DFT results

* hexagonal IrCu (P-6m2): SCAN cell volume 25.40 Å³, number of formula units Z 1
* tetragonal PdAu4 (I4/m): GGA-PBEsol cell volume 167.0 Å³, number of formula units Z 2, volume per atom 16.70 Å³
* cubic Mg2ZnIn (Fm-3m): r²SCAN cell volume 320.5 Å³, number of formula units Z 4
* orthorhombic ScNbO4 (Cmc2_1): r²SCAN cell volume 304.2 Å³, number of formula units Z 4, volume per atom 12.67 Å³
* monoclinic LiH3S2 (C2/m): HSE06+D3 cell volume 394.9 Å³, number of formula units Z 4
* monoclinic NbSn2PtTe8 (P2/m): rev-vdW-DF2 cell volume (12 atoms) 352.6 Å³
* orthorhombic Fe6GeB2 (Immm): r²SCAN cell volume (36 atoms) 373.7 Å³, volume per atom 10.38 Å³
* orthorhombic CdHgSeTe (Pmm2): LDA cell volume 122.8 Å³, number of formula units Z 1
* rhombohedral MgCd2ZnS4 (R3m): r²SCAN cell volume (hexagonal axes) 557.1 Å³, number of formula units Z 3
* hexagonal AlHf4N2S (P-6m2): r²SCAN cell volume 119.9 Å³, number of atoms in the cell 8
* VMnRu2 (Fm-3m): r²SCAN cell volume (Z = 4) 214.7 Å³
* ZrPt (Cmcm): HSE06 cell volume 151.1 Å³, number of atoms in the cell 8